r2SCAN+rVV10 predicts that interstitial H in Mo3SiAs3 (P63/m) has an Eb of one added H atom of -0.37 eV, a relaxation volume of one H interstitial of 0.3 Å³ and a change in total magnetic moment of the cell on adding one H atom of 0.00 μB.

BEEF-vdW predicts that H at an interstitial site (Hᵢ) in Tm₂ZrNi₂ (P1̄) (remark: 4f moments left out) has an Eb of one added H atom of 0.82 eV, a relaxation volume of one H interstitial of -1.4 Å³ and a change in total magnetic moment of the cell on adding one H atom of 0.00 μB.